DFT results

Te3S [P3121] by r²SCAN → density 5.13 g/cm³, energy above competing phases 29 meV/atom, cohesive energy 2.41 eV/atom
HfAuGa [P-6m2] by r²SCAN → density 13.88 g/cm³, cohesive energy 4.76 eV/atom, states at Fermi level 0.45 per eV per atom
ThTa9 [P4/nmm] by r²SCAN → density 15.96 g/cm³, energy above competing phases 63 meV/atom, cohesive energy 7.70 eV/atom, states at Fermi level 1.28 per eV per atom
Nb$_{3}$N$_{2}$ [P6$_{3}$/mmc, No. 194], spin-restricted by r²SCAN → density 8.21 g/cm³, cohesive energy 6.78 eV/atom, states at Fermi level 0.567 per eV per atom
LiV2F5 [Imm2] by r2SCAN+U → density 3.66 g/cm³, energy above competing phases 39 meV/atom
RhMg$_{2}$Sr$_{2}$ [P2$_{1}$/m, No. 11] by GGA-PBEsol → density 3.59 g/cm³, states at Fermi level 0.50 per eV per atom
Sr$_{2}$N [R$\bar{3}$m, No. 166], spin-restricted by r²SCAN → density 3.52 g/cm³, cohesive energy 3.47 eV/atom, states at Fermi level 0.291 per eV per atom; vs observed: Sr2N (R-3m): density 3.547 g/cm³ (X-ray)
Mn$_{3}$MgC [P4mm, No. 99] by r²SCAN → density 4.99 g/cm³, cohesive energy 3.86 eV/atom, states at Fermi level 0.343 per eV per atom
MnZnSe$_{2}$ [P3m1, No. 156] by r²SCAN → density 4.83 g/cm³, energy above competing phases 15 meV/atom, cohesive energy 3.32 eV/atom; vs observed: Zn0.5Mn0.5Se (alloy, wurtzite, P63mc): density 4.7869 g/cm³ (X-ray density, X-ray diffraction)
K$_{2}$Te$_{7}$ [R$\bar{3}$, No. 148] by r2SCAN+rVV10 → density 5.13 g/cm³, energy above competing phases 30 meV/atom, cohesive energy 2.60 eV/atom
Ag$_{2}$K$_{2}$F$_{5}$ [P2$_{1}$/m, No. 11] by r²SCAN → density 4.11 g/cm³, cohesive energy 3.33 eV/atom, states at Fermi level 0.16 per eV per atom
PbMn(BO3)2 [R-3] by r2SCAN+U → density 5.89 g/cm³
orthorhombic SnCa$_{2}$ by r²SCAN → density 3.45 g/cm³, energy above competing phases -64 meV/atom, cohesive energy 3.24 eV/atom; vs observed: density 3.47 g/cm³ (single crystal, 273 K)
Ta$_{2}$Ti$_{2}$Ca$_{3}$N$_{8}$ [C2/m, No. 12] by r²SCAN → density 6.09 g/cm³, energy above competing phases 29 meV/atom, cohesive energy 6.16 eV/atom
TiGeF$_{6}$ [R$\bar{3}$, No. 148] by r2SCAN+rVV10 → density 3.58 g/cm³, energy above competing phases 43 meV/atom, cohesive energy 4.86 eV/atom
BiAgBr$_{4}$ [Imma, No. 74] by r2SCAN+rVV10 → density 5.59 g/cm³, energy above competing phases 20 meV/atom, cohesive energy 2.61 eV/atom
LaBiO2Se [I4mm] by r2SCAN+rVV10 → density 7.92 g/cm³, cohesive energy 5.31 eV/atom
NbAgCs$_{2}$S$_{4}$ [Fddd, No. 70] by r2SCAN+rVV10 → density 3.89 g/cm³, energy above competing phases -35 meV/atom, cohesive energy 4.21 eV/atom
H$_{3}$B$_{7}$O$_{9}$ [C2, No. 5] by GGA-PBE → density 0.71 g/cm³, energy above competing phases 30 meV/atom, cohesive energy 6.00 eV/atom
IrSbAs [P2$_{1}$/c, No. 14] by r²SCAN → density 10.81 g/cm³, energy above competing phases -30 meV/atom, cohesive energy 4.70 eV/atom; vs observed: density 11.04 g/cm³ (arsenopyrite, 298 K)
PdHgRb$_{2}$F$_{6}$ [I4/m, No. 87] by r²SCAN → density 5.48 g/cm³, energy above competing phases 24 meV/atom, cohesive energy 3.27 eV/atom
Gd2Ni2Ga [Immm] by r²SCAN → density 8.89 g/cm³, energy above competing phases -15 meV/atom, cohesive energy 4.54 eV/atom, states at Fermi level 0.74 per eV per atom
MnBr2·2H2O [Immm] by r2SCAN+rVV10 → density 3.33 g/cm³, energy above competing phases 14 meV/atom, cohesive energy 3.50 eV/atom; vs observed: MnBr2(H2O)2 (C2/m): density 3.102 g/cm³ (single crystal, 298 K, X-ray density, X-ray Weissenberg)
NaCsSiAs$_{2}$ [Cmme, No. 67] by GGA-PBE → density 3.53 g/cm³, energy above competing phases -17 meV/atom, cohesive energy 2.90 eV/atom